Simulation summary

| compound | symmetry | system | lab value | theory | remark | result |
|---|---|---|---|---|---|---|
| cubic InP (100)/tetragonal InGaP2 (001) [zincblende (100)] interface, coincidence cell 4 | - | - | - | hybrid DFT (HSE06) | not checked against measurements | valence-band edge of InP above that of InGaP2 -0.01 eV; conduction-band edge of InP above that of InGaP2 -0.42 eV |
| Y4GeTe2Se | P2/m, no. 10 | - | - | r2SCAN+rVV10 | - | unscreened plasma energy of the conduction electrons 3.57 eV; lowest of the three principal unscreened plasma energies 2.89 eV; lowest plasmon energy 16.16 eV; solar absorptance of an opaque sample 60 %; daylight transmittance of a 10 nm film 49 %; width of the photon-energy range with hyperbolic dispersion 0.19 eV |
| cubic CuI (110) on a cubic GaSb (110) substrate | - | - | - | r2SCAN+rVV10 | - | W_sep 0.81 J/m2; closest atomic contact across the interface 2.49 Å; interface dipole energy 0.02 eV |
| Sc2PAlO6 | R3, no. 146 | - | - | AM05 | doubtful | average electron effective mass 3.12 m_e |
| AuCd-type MoPt | - | - | - | DFT-LDA | - | electronic density of states near the Fermi level (within about 0.2 eV) 0.759 states/eV per atom; average vF 3.663 10⁵ m/s |
| Nb5Al3 | I4/mcm, no. 140 | - | - | DFT (r2SCAN) | - | Nb 4d orbital occupancy per atom 4.3; occupied Nb 4d band centre relative to EF -1.83 eV; Al 3p orbital occupancy per atom 2.2; occupied Al 3p band centre relative to EF -2.47 eV |
| Hf2ZrB6 | P6/mmm, no. 191 | - | - | DFT (r2SCAN) | - | N(EF) 0.090 per eV per atom |
| HgZnSeTe | Cc, no. 9 | - | - | Stillinger-Weber (force field) | without LO-TO splitting | highest Γ-point phonon frequency 307 cm⁻¹ |
| FeNi3 | Pnma, no. 62 | - | - | DFT (r2SCAN) | - | EFG tensor eigenvalue Vzz for Fe 1.81 ×10²¹ V/m²; asymmetry parameter η of the Fe EFG tensor 0.80 |
| magnesium ferrite | Cmcm, no. 63 | - | MgFe2O4 (spinel, Fd-3m): ordered moment 2.48 μB (for Fe, Fe3+ on octahedral B site, 14 mol% Mg on A sites, neutron diffraction) | r2SCAN+U | - | maximum integrated spin magnetization within an atomic sphere 3.91 μ_B; energy of the lowest competing magnetic order relative to the lowest altermagnetic order -69 meV per magnetic atom |
| a-Ga0.5Si0.5O1.27N0.32 on a 4H-SiC substrate | - | - | - | r2SCAN with hybrid band edges | a learned potential made the glass; this method failed a lab check: barrier for electrons | electron tunneling barrier 0.319 eV |
| KSrCrF6 | P-31c, no. 163 | - | - | r2SCAN+U | - | Cr atomic magnetic moment μ(Cr) 2.42 μ_B |
| BaGa2Te4 | Cccm | on the lattice of SrGa2Te4 | - | DFT (r2SCAN) | - | ⟨dNN⟩ 2.750 Å; mean distance d_avg of the 8 nearest atoms from the Ba site 3.526 Å |
| Dy3CuSnSe7 | P63, no. 173 | - | - | DFT (r2SCAN) | - | compression modulus 56 GPa |
| Ca5Mg2 | R-3m, no. 166 | - | - | DFT (r2SCAN) | - | modulus of elasticity in shear 11.9 GPa; Young's modulus 30.1 GPa; Poisson ratio 0.27; crystallographic density Dx 1.64 g/cm3; bulk modulus (K) 21.6 GPa; elastic anisotropy index Aᵁ 3.0 |
| Hf2FeNi | P4/mmm | - | - | DFT (r2SCAN) | - | TMF 785 K; Curie–Weiss temperature 785 K; magnon band width 616 meV |